## Na2SrNiF6 (space group Pc, no. 7)
r²SCAN results
volume of the unit cell: 259.2 Å³
number of formula units Z: 2

## RbKFeCl5 (space group Pmmm, no. 47)
r2SCAN+U results
unit cell volume: 239.1 Å³
number of formula units Z: 1

## MnCuAl (space group P4/nmm, no. 129)
SevenNet-0 (machine-learned potential) results
volume of the unit cell (6 atoms): 71.54 Å³

## MnFe5Ni6 (space group Cmmm, no. 65)
SevenNet-0 (machine-learned potential) results
unit cell volume (24 atoms): 270.7 Å³